DFT results

SrPdSb, (11-20) film, about 9 Å thick (on the ordered crystal's own axes), with P for the outermost Sb | PBEsol+DMFT | γ_el 6.744 mJ/(mol K²)
trigonal nickel disulphide (NiS2) in No. 164 | PBEsol+DMFT | γ_el 3.459 mJ/(mol K²)
Ti3Ag3Au in Cmcm, Cmcm order with 44% unlike pairs | PBEsol+DMFT | γ_el 23.800 mJ/(mol K²)
hcp titanium (Ti), applied [0001]–[11-20] shear of +5.4% | PBEsol+DMFT | γ_el 2.944 mJ/(mol K²) [experimental value: unstrained Ti (P63/mmc): Sommerfeld coefficient 3.32 mJ/(mol K²) (normal state, low-temperature specific heat)]
FeSi2 in P4/mmm, (001) surface, 10.2 Å film | PBEsol+DMFT | γ_el 3.996 mJ/(mol K²)
tetragonal MnFeIr6 in No. 123 | PBEsol+DMFT | γ_el 31.624 mJ/(mol K²)
TaCoGe in P-43m | PBEsol+DMFT | γ_el 1.233 mJ/(mol K²)
orthorhombic Cd2LaRh in No. 63, +3% [010] uniaxial strain | PBEsol+DMFT | γ_el 5.732 mJ/(mol K²)